Calculated properties

Na$_2$LaSbTe$_2$S$_2$ (No. 10) by LDA => volume of the unit cell (Z = 1) 221.5 Å³
CuBi$_2$S$_4$ (No. 12) by MACE-MPA-0 (machine-learned potential) => volume of the unit cell (28 atoms) 648.6 Å³
brookite titanium(IV) oxide (No. 61) by MACE-MPA-0 (machine-learned potential) => volume of the unit cell 265.8 Å³, number of atoms in the cell 24, volume per atom 11.07 Å³
GeBeSeTe (P-6m2) by rev-vdW-DF2 => volume of the unit cell (8 atoms) 213.3 Å³